Computed values

TlAu(IO3)4 (space group C2, monoclinic)
functional: HSE06 hybrid DFT
calculated bandgap energy: 3.16 eV